PBEsol run on Ga6ON5 (P3m1), wavelength: 555, thickness: 200 finished: CIELAB b* = 3, chroma C* = 10, flat-surface solar absorptance = 79 %, luminous transmittance in daylight (200 nm film) = 12 %, width of the photon-energy interval showing hyperbolic behaviour = 0.05 eV, difference in %R between polarizations (λ = 555 nm) = 11 points